{"compound": "InBF4", "space_group": "Pnma", "system": "free carriers (electrons)", "method": "HSE06 with spin–orbit coupling", "maximum power factor per unit relaxation time (PF/τ) at room temperature [×10¹⁰ W/(m K² s)]": 7.5, "maximum power factor per unit relaxation time (PF/τ) at 600 K [×10¹⁰ W/(m K² s)]": 24, "maximum power factor per unit relaxation time (PF/τ) at 900 K [×10¹⁰ W/(m K² s)]": 39}
{"compound": "ordered Bi2Te1.5Se1.5", "space_group": "Cm", "system": "free carriers (electrons)", "method": "r²SCAN with spin–orbit coupling", "remark": "The undoped crystal's own electrons and holes change the coefficient by 10 μV/K or more up to 10¹⁸ per cm³ at 300 K, up to 10¹⁹ at 600 K and up to 10²⁰ at 900 K, and the second set's often at heavier doping and lower temperature too. Those values hang on the gap, and on giving electrons and holes the same relaxation time. r2SCAN usually makes a gap too narrow. HSE06 gives these bands a gap of 0.21 eV", "maximum PF/τ at 900 K with a Seebeck coefficient of at least 100 μV/K in magnitude [×10¹⁰ W/(m K² s)]": 14}
{"compound": "CuIrSiS4", "space_group": "Imma", "system": "valence-band holes", "method": "r²SCAN with spin–orbit coupling", "remark": "The undoped crystal's own electrons and holes change the coefficient by 10 μV/K or more up to 10¹⁸ per cm³ at 900 K, and the second set's often at heavier doping and lower temperature too. Those values hang on the gap, and on giving electrons and holes the same relaxation time. r2SCAN usually makes a gap too narrow. HSE06 gives these bands a gap of 2.05 eV", "maximum power factor per unit relaxation time (PF/τ) at room temperature [×10¹⁰ W/(m K² s)]": 30, "maximum power factor per unit relaxation time (PF/τ) at 600 K [×10¹⁰ W/(m K² s)]": 50, "maximum power factor per unit relaxation time (PF/τ) at 900 K [×10¹⁰ W/(m K² s)]": 55}
{"compound": "defect chalcopyrite HgIn2Se4", "system": "free carriers (electrons)", "method": "HSE06 with spin–orbit coupling", "maximum power factor per unit relaxation time (PF/τ) at room temperature [×10¹⁰ W/(m K² s)]": 1.4, "maximum power factor per unit relaxation time (PF/τ) at 600 K [×10¹⁰ W/(m K² s)]": 3.9, "maximum power factor per unit relaxation time (PF/τ) at 900 K [×10¹⁰ W/(m K² s)]": 7.1}